First-principles data

Q: What does r²SCAN+D3(BJ) give for CaS2C2O6F6 (space group R-3) (remark: doubtful: the pseudopotential, basis or grid may have caused an error)?
A: The unit cell volume (hexagonal axes) is 741.3 Å³, the number of formula units Z is 3 and the volume per atom is 14.54 Å³.

Q: What does r²SCAN+rVV10 give for ZnMoB4C16N16 (space group P-3m1)?
A: The volume of the conventional unit cell is 559.4 Å³ and the number of formula units Z is 1.

Task: estimate the PBEsol result for HfZrC₂ (space group P4/mmm).
Answer: conventional cell volume 49.94 Å³ and number of atoms in the cell 4

Task: estimate the r2SCAN result for BaPd₂Bi₂ (space group P4/nmm).
Answer: unit-cell volume (10 atoms) 265.5 Å³

Task: estimate the r2SCAN result for Nb₅TcSi₂ (space group I4/mcm).
Answer: cell volume V (32 atoms) 532.5 Å³ and volume per atom 16.64 Å³

Q: What does r2SCAN give for ScPd5Au4 (space group Cmmm)?
A: The conventional cell volume (Z = 2) is 325.8 Å³ and the volume per atom is 16.29 Å³.

Task: estimate the r2SCAN result for SnGeSi (space group P-3m1).
Answer: unit cell volume (Z = 2) 153.7 Å³ and volume per atom 25.61 Å³

Q: What does rev-vdW-DF2 give for SbBN₂ (space group P-3m1)?
A: The cell volume V (Z = 2) is 112.3 Å³ and the volume per atom is 14.04 Å³.

Q: What does r²SCAN+U+rVV10 give for Co₂PuCl₈ (space group P-1)?
A: The unit-cell volume (22 atoms) is 495.0 Å³.

Q: What does PET-OMat-S (machine-learned potential) give for YRuAu (space group Imma)?
A: The volume of the conventional unit cell is 232.0 Å³ and the number of atoms in the cell is 12.

Q: What does r²SCAN+rVV10 give for La₁₀Sb₃Te₃ (space group P-62m)?
A: The unit cell volume is 516.5 Å³ and the number of atoms in the cell is 16.

Q: What does r2SCAN give for CsRb3O2 (space group P-4m2)?
A: The unit cell volume is 161.9 Å³ and the number of atoms in the cell is 6.

Task: estimate the r2SCAN result for CrNiC (space group R-3m).
Answer: volume of the conventional unit cell (hexagonal axes) 176.0 Å³, number of atoms in the cell 18 and volume per atom 9.780 Å³

Task: estimate the LDA result for RbKAu₂SeS (space group Amm2).
Answer: volume of the unit cell 325.3 Å³ and number of atoms in the cell 12

Task: estimate the r2SCAN result for Y₅Cr₂C₇ (space group Cmmm).
Answer: cell volume V (Z = 2) 395.4 Å³ and volume per atom 14.12 Å³

Q: What does r2SCAN give for YCo₃ (space group R-3m)?
A: The unit cell volume (hexagonal axes, 36 atoms) is 528.8 Å³.

Task: estimate the r2SCAN result for Ta₃Co₃GaSiAs (space group P2₁2₁2₁).
Answer: volume of the conventional unit cell (Z = 4) 486.7 Å³

Q: What does vdW-DF3-opt2 give for Ca₅Ag (space group C2/m)?
A: The unit-cell volume is 420.2 Å³, the number of formula units Z is 2 and the volume per atom is 35.02 Å³.

Q: What does r2SCAN give for La₂FeAlSe₆ (space group Fm-3m)?
A: The cell volume V (40 atoms) is 953.6 Å³.

Task: estimate the PET-OMAD-S (machine-learned potential) result for MgCdS2 (space group P3m1).
Answer: volume of the conventional unit cell (4 atoms) 94.56 Å³

Q: What does PBEsol give for InGa₂Sb₃ (space group P3m1)?
A: The unit-cell volume (12 atoms) is 364.9 Å³.

Task: estimate the PET-OMat-S (machine-learned potential) result for hexagonal diamond Si (space group P63/mmc).
Answer: unit cell volume (4 atoms) 81.68 Å³ and volume per atom 20.42 Å³

Q: What does r²SCAN+U give for LiBa2PuO6 (space group Fm-3m)?
A: The conventional cell volume (40 atoms) is 580.8 Å³.

Q: What does r²SCAN+rVV10 give for Mo₂TeSe₃ (space group P2₁/m)?
A: The conventional cell volume (12 atoms) is 264.2 Å³.

Q: What does MACE-MPA-0 (machine-learned potential) give for Nb3Ir (space group Pm-3n)?
A: The conventional cell volume is 138.9 Å³ and the number of formula units Z is 2.

Q: What does MACE-MPA-0 (machine-learned potential) give for MoPt2-type VPt₂?
A: The unit cell volume is 88.18 Å³, the number of formula units Z is 2 and the volume per atom is 14.70 Å³.

Task: estimate the r2SCAN result for ZrScAg₈ (space group P4/m).
Answer: cell volume V (10 atoms) 178.2 Å³

Task: estimate the PBE result for cubic NiAs₂.
Answer: cell volume V (Z = 4) 194.7 Å³

Task: estimate the r²SCAN+U+rVV10 result for TiSiP₂TeO₁₂ (space group P-1).
Answer: unit cell volume (Z = 2) 438.3 Å³

Q: What does PBE give for PtPdCo₂Si₃Ge (space group Pm)?
A: The conventional cell volume (Z = 1) is 110.5 Å³.

Task: estimate the PBEsol result for AuPTeI (space group Pmc2₁).
Answer: conventional cell volume 214.7 Å³, number of formula units Z 2 and volume per atom 26.83 Å³

Task: estimate the r2SCAN result for CdCrO₃(SO₄) (space group P-1).
Answer: unit cell volume 312.6 Å³, number of atoms in the cell 20 and volume per atom 15.63 Å³